Computed values

In(101)/PtGe₂(110) stack; r2SCAN+rVV10; W_sep: 1.23 J m⁻²; shortest distance across the interface: 2.72 Å; ΔΦ (In relative to PtGe₂): -0.504 eV
KV3O7 (C2/m); HSE06; computed E_gap: 1.9 eV